First-principles data

Compound  Symmetry  Functional  Remark  Result
L21 Co2TiAl  -  r²SCAN  -  mean on-site force constant Φ_ii of Co 165 N/m; mean on-site force constant Φ_ii of Ti 209 N/m; mean on-site force constant Φ_ii of Al 173 N/m
Sr2CaPt4Sn3  P-4m2, No. 115  r²SCAN  -  DOS at the Fermi level (SOC included) 0.51 per eV per atom
AuSbS2  Pm  rev-vdW-DF2  -  bulk modulus B 20 GPa
KSmTe2  R-3m, No. 166  r2SCAN+rVV10  4f levels left out  ΔE_hull 0.0 meV/atom; ρ 5.12 g/cm3; E_form (SOC) -1.659 eV/atom